{"compound": "CoGaCr2O6", "space_group": "R3", "method": "r2SCAN+U", "effective hole mass parallel to the ab plane [m0]": 7.3, "effective hole mass along the crystallographic c axis [m0]": 5.5}